{"formula": "KLi3Fe(C2O4)3", "sg": "C2/c", "xc": "r²SCAN+U", "E_VBM − E_VBM(opposite spin) [eV]": 1.10, "absolute difference between majority- and minority-spin CBM energies [eV]": 0.02}
{"formula": "hexagonal RbUS2O8", "sg": "P6_3/mmc, No. 194", "xc": "r²SCAN+U", "E_VBM − E_VBM(opposite spin) [eV]": 3.36, "absolute difference between majority- and minority-spin CBM energies [eV]": 0.49}